LaCu2/Ga2AsP(001) interface by r2SCAN with HSE06 band edges (remark: this method failed its lab check) → φ_Bn 0.74 eV, φ_Bp 1.07 eV
Sc/InGaP2(110) interface by r2SCAN with HSE06 band edges (remark: this method failed a lab check: a barrier's change between two contacts on one III–V crystal; this method failed a lab check: a barrier's change between two nitrides or other such compounds on Si or Ge) → φ_Bn 0.82 eV, φ_Bp 0.91 eV
TiN(100) on top of MnO(100) by r2SCAN+rVV10 with HSE06 band edges (remark: this method failed a lab check: a barrier's change between two metals on one substrate) → φ_Bn 0.63 eV, φ_Bp 2.38 eV
P63/mmc Hf(0001) on R-3m Ba3V2O8(01-15), fit 3 by r2SCAN+rVV10 with HSE06 band edges (remark: this method failed a lab check: a barrier's change between two metals on one substrate) → φ_Bn 0.627 eV, φ_Bp 4.72 eV
cubic NbN(100) on top of Cu2CdSnTe4(001) by r2SCAN+rVV10 with HSE06 band edges (remark: this method failed a lab check: a barrier's change between two metals on one substrate) → φ_Bn 0.0270 eV, φ_Bp 0.485 eV
NaTaO3(120)–Cu(111) interface by r2SCAN+rVV10 with HSE06 band edges → φ_Bn 0.20 eV
LaC2/Si(111) interface by r2SCAN with HSE06 band edges (remark: this method failed its lab check) → φ_Bn 0.23 eV, φ_Bp 0.89 eV
Y2Au/AlGaAs2(001) interface by r2SCAN with HSE06 band edges (remark: this method failed its lab check) → φ_Bn 0.43 eV, φ_Bp 1.31 eV
NbTe4(110) on top of Nb2O5(001) by r2SCAN+rVV10 with HSE06 band edges (remark: this method failed a lab check: a barrier's change between two metals on one substrate) → φ_Bn 0.30 eV, φ_Bp 3.81 eV
Gd3Si5/Si(100) interface, with interfacial Be by r2SCAN with HSE06 band edges (remark: this method failed its lab check; 4f levels left out) → φ_Bn 0.35 eV, φ_Bp 0.77 eV
Er3Si5 on Ga2AsSb(110) by r2SCAN with HSE06 band edges (remark: this method failed a lab check: a barrier's change between two contacts on one III–V crystal; this method failed a lab check: a barrier's change between two nitrides or other such compounds on Si or Ge; 4f levels left out) → φ_Bn 0.07 eV, φ_Bp 0.34 eV
(11-21)-oriented Er3Si5 contact on (001)-oriented silicon, with gallium substituted for silicon at the interface, 1.69×10¹⁴ per cm² by r2SCAN (remark: an idealized interface; this method failed its lab check) → n-type Schottky barrier height 0.55 eV, p-type SBH 0.23 eV
Ca3Au on Si(111) by r2SCAN with HSE06 band edges (remark: this method failed its lab check) → φ_Bn 0.28 eV, φ_Bp 0.84 eV
NiSi2/CdTe(001) interface by r2SCAN with HSE06 band edges (remark: this method failed a lab check: a barrier's change between two contacts on one III–V crystal; this method failed a lab check: a barrier's change between two nitrides or other such compounds on Si or Ge) → φ_Bn 0.55 eV, φ_Bp 0.69 eV
Pt2Si(112) on top of Y2Ti2O7(110) by r2SCAN+rVV10 with HSE06 band edges (remark: this method failed a lab check: a barrier's change between two metals on one substrate) → φ_Bn 0.73 eV, φ_Bp 3.77 eV
P0.6Mg0.4O1.9/4H-SiC heterojunction by r2SCAN with hybrid band edges (remark: a learned potential made the glass; this method failed a lab check: barrier for electrons) → band offset CBM(P0.6Mg0.4O1.9) − CBM(4H-SiC) 3.59 eV
Cmcm YGe(010) on Pbcn CaB2O4(001) by r2SCAN+rVV10 with HSE06 band edges (remark: this method failed a lab check: a barrier's change between two metals on one substrate) → φ_Bn 1.57 eV, φ_Bp 5.65 eV
Tl on AlGaAs2(110) by r2SCAN with HSE06 band edges (remark: this method failed a lab check: a barrier's change between two contacts on one III–V crystal; this method failed a lab check: a barrier's change between two nitrides or other such compounds on Si or Ge) → φ_Bn 0.98 eV, φ_Bp 0.76 eV
Sr(001) on CaF2(111) (fluorite structure) by r2SCAN+rVV10 with HSE06 band edges → φ_Bn 1.56 eV
Ti3Rh5 on AlN(0001) by r2SCAN with HSE06 band edges (remark: this method failed its lab check) → φ_Bn 2.79 eV, φ_Bp 2.82 eV
La-ended La2SiO5(010)–W(110) interface by r2SCAN+rVV10 with HSE06 band edges → φ_Bn 1.93 eV
Pd(001) on YF3(010) (β-YF3 structure) by r2SCAN+rVV10 with HSE06 band edges → φ_Bn 4.20 eV
Sc5Si3/Ge(110) interface by r2SCAN with HSE06 band edges → φ_Bn 0.434 eV, φ_Bp 0.219 eV
WC(10-10) on top of BAs(110) by r2SCAN+rVV10 with HSE06 band edges (remark: this method failed a lab check: a barrier's change between two metals on one substrate) → φ_Bn 0.690 eV, φ_Bp 1.06 eV
Im-3m Fe(110) on P3121 Te(10-10) by r2SCAN+rVV10 with HSE06 band edges (remark: this method failed a lab check: a barrier's change between two metals on one substrate) → φ_Bn 0.303 eV, φ_Bp 0.108 eV
Be/AlGaN2(0001) interface by r2SCAN with HSE06 band edges (remark: this method failed its lab check) → φ_Bn 0.43 eV, φ_Bp 3.75 eV
monolayer ZrS2 on Cu(111) by r2SCAN+rVV10 with HSE06 band edges (remark: this method failed a lab check: a barrier's change between two contacts, against spectra) → φ_Bn 0.320 eV, φ_Bp 1.67 eV
HfN(100) on top of Sr3Ti2O7(001) by r2SCAN+rVV10 with HSE06 band edges (remark: this method failed a lab check: a barrier's change between two metals on one substrate) → φ_Bn -0.129 eV, φ_Bp 3.58 eV
Hf0.6P0.4O2.2/GaN heterojunction by r2SCAN with hybrid band edges (remark: a learned potential made the glass; this method failed a lab check: barrier for electrons) → band offset CBM(Hf0.6P0.4O2.2) − CBM(GaN) 2.877 eV
C2/c Cu6Sn5(001) on P43212 SiO2(101) by r2SCAN+rVV10 with HSE06 band edges (remark: this method failed a lab check: a barrier's change between two metals on one substrate) → φ_Bn 3.45 eV, φ_Bp 4.14 eV
V3Si on InAlAs2(001) by r2SCAN with HSE06 band edges (remark: this method failed a lab check: a barrier's change between two contacts on one III–V crystal; this method failed a lab check: a barrier's change between two nitrides or other such compounds on Si or Ge) → φ_Bn 0.68 eV, φ_Bp 0.68 eV
hexagonal Co(0001) on top of cubic CdS(110) by r2SCAN+rVV10 with HSE06 band edges (remark: this method failed a lab check: a barrier's change between two metals on one substrate) → φ_Bn -0.17 eV, φ_Bp 2.28 eV